Simulation summary

Within r2SCAN+D3(BJ), HfVSnS6 in P3m1 (spins alternating (10-10) planes) is found to have a net magnetic moment μ of 0.00 μB/atom.

ScMn6Sn2Ge4 in P6/mmm was studied in r²SCAN, where its normalized volume derivative of the magnetic moment, (V/M)(dM/dV) equals 1.30 and its K equals 105 GPa.